Computed values

B2S2O9 (space group C2) | r²SCAN+rVV10 | volume: 10 Å³/atom
ZnHgSn2O6 (space group R3), on the lattice of ZnHgPb2O6 | mTASK | calculated direct gap Eg,dir: 1.090 eV
monoclinic NiLuO₃ (space group P2₁/c) | r²SCAN+U shifted to the HSE06 gap | calculated absorption onset relative to the band gap: 0.16 eV | optical absorption edge at 10 μm⁻¹ (direct transitions only): 1.55 eV | absorption coefficient at 589 nm from direct transitions: 49 per μm | ideal solar conversion efficiency of a 0.5 micron thick PV cell without phonon-assisted absorption: 28.1 %
SnS2 (space group R-3m) | r²SCAN and r²SCAN+rVV10 | static dielectric constant κ: 13; vs experiment: SnS2 (P-3m1): static permittivity = 6.2 (along c, infrared reflectivity)
GaAlO3 (space group R32), at 600 K | r²SCAN | 3rd-order/2nd-order force ratio in percent for thermal displacements with classical statistics: 17 | percentage share of four-phonon interactions in the scattering of heat-conducting phonons: 7 | off-diagonal contribution to lattice thermal conductivity in percent: 13
monoclinic Fe₂MgBr₈ (space group C2/m) | r²SCAN+U+rVV10 shifted to the HSE06 gap | n(0): 1.98 | ion-clamped dielectric constant: 3.90 | n at 589 nm: 2.12 | Δn (long-wavelength limit): 0.153 | birefringence at a wavelength of 589 nm: 0.239 | Abbe number Vd: 6.4
tetragonal Ga₂Ir₂La (space group I4/mmm) | PBEsol | wavenumber of the lowest-lying optical phonon at the Brillouin zone centre (negative if imaginary): 93.09 cm-1 | e-ph resistivity at 300 K (I ∥ ab): 31.85 micro-ohm cm | ρc (phonon-limited, 300 K): 10.85 micro-ohm cm | electron-phonon mass enhancement parameter λ: 0.347 | mean free path of electrons at 300 K: 7.507 nm
IrPtSb4 (space group P21/c) | r²SCAN | lightness (L*): 78 | redness (a*): -2 | yellowness (b*): -2 | C*ab: 3
Fm-3m Au(100) on P4/n SrBr2(001) | r²SCAN+rVV10 | smallest cross-interface atomic separation: 2.63 Å | potential step due to the interface dipole: 0.478 eV
rhombohedral Sn₄CaTe₅ (space group R-3m) | r²SCAN+rVV10 | bulk elastic modulus: 46 GPa
monoclinic Sn₂La₄P (space group C2/m) | r²SCAN | N(EF) with SOC: 0.67 per eV per atom
YCo4B4 (space group P42/nmc) | r²SCAN | mean Bader charge on yttrium atoms: 1.78 e | mean Bader charge on cobalt atoms: 0.00 e | mean Bader charge on boron atoms: -0.44 e
MnScSe3 (space group R-3) | r²SCAN | formation enthalpy: -1.3 eV atom⁻¹
orthorhombic PdMg₄Ca (space group Pmma) | r²SCAN | imaginary part of the interband dielectric function at 3 eV: 3.7 | imaginary part of the interband dielectric function at 5 eV: 2.5
tetragonal NbSiO₄ (space group I4₁/amd) | r²SCAN | volume: 11 Å³/atom
tetragonal Pt₃ReSc₂Si₄ (space group P-4m2) | r²SCAN | calculated band gap: 0.0 eV
cubic RhBaKH₆ (space group F-43m) | HSE06 | calculated band gap: 4.3 eV
rhombohedral Tc₂SrO₈ (space group R-3), at 300 K | r²SCAN | wavenumber below which modes carry 50% of the heat in a polycrystal with 100 nm grains: 40 cm-1
In2Te5(I) (space group Cc), at 300 K | r²SCAN+rVV10 | 3rd-order/2nd-order force ratio in percent for thermal displacements with classical statistics: 20 | percentage share of four-phonon interactions in the scattering of heat-conducting phonons: 11 | off-diagonal contribution to lattice thermal conductivity in percent: 5
monoclinic Pt₃CaSi₂ (space group C2/m) | r²SCAN | Pugh ratio (K/G): 2.53 | longitudinal speed of sound: 4.62 km/s | S-wave velocity VS: 2.35 km/s | average speed of sound: 2.63 km/s | θ_Debye: 306 K | glass limit of κ_lat: 0.79 W m-1 K-1
orthorhombic Pt₃Cs₂Po₄ (space group Fmmm) | r²SCAN shifted to the HSE06 gap with spin–orbit coupling | calculated absorption onset relative to the band gap: 0.18 eV | optical absorption edge at 10 μm⁻¹ (direct transitions only): 1.42 eV | absorption coefficient at 589 nm from direct transitions: 32 per μm | ideal solar conversion efficiency of a 0.5 micron thick PV cell without phonon-assisted absorption: 24.8 %
La2NiSb4 (space group P-4m2) | r²SCAN+rVV10 | product of resistivity and electron mean free path along the least favourable axis: 135 ×10⁻¹⁶ Ω m²
orthorhombic HfTa₂C₃ (space group Immm) | r²SCAN | volume: 11 Å³/atom
orthorhombic MoBi₂O₆ (space group Cmce) | r²SCAN (remark: has imaginary modes) | frequency of the most unstable phonon mode: -362 cm-1 | high-frequency edge of the phonon DOS: 921 cm-1